Simulation summary

Cu5O2(AsO4)2 (space group P-1)
functional: r2SCAN+U
remark: without scattering by spins
a-axis lattice thermal conductivity κ$_{lat}$ at 300 K (r2SCAN+U, phonon BTE): 3.69 W/mK
lattice thermal conductivity along the b axis at 300 K (BTE, r2SCAN+U): 2.80 W/mK
κ$_{L}$ along c at 300 K (r2SCAN+U, phonon BTE): 2.66 W/mK
largest eigenvalue of κ$_{lat}$ (r2SCAN+U, phonon BTE, T = 300 K): 4.34 W/mK
average lattice thermal conductivity of the isotopically pure crystal at 300 K (BTE, r2SCAN+U): 2.91 W/mK

tetragonal Zn$_{3}$MgS$_{4}$ (space group I$\bar{4}$2m)
functional: DFT-r2SCAN
temperature coefficient of the valence band edge at 300 K (fixed lattice): 0.22 meV/K
zero-point shift ΔE$_{VBM}$ without lattice expansion: 69 meV
valence band edge shift at 300 K (fixed lattice): 111 meV

Ca2LaTaO6 (space group R-3), +1.6% biaxial strain in the (0001) plane, other dimensions held
functional: DFT-r2SCAN
static ε$_{r}$: 31
experimental value: unstrained Ca(La0.5Ta0.5)O3 (alloy, perovskite, P21/c): static permittivity 23 (ceramic, microwave frequency)

tetragonal Zn$_{2}$CdMgTe$_{4}$ (space group I$\bar{4}$2m), point defect $\mathrm{Va_{Cd}}$
functional: r2SCAN+rVV10 with HSE06 band edges
number of unpaired electrons (q = +3): 1
number of unpaired electrons (q = 0): 0.00
number of unpaired electrons (q = -1): 1
number of unpaired electrons (q = -2): 0.00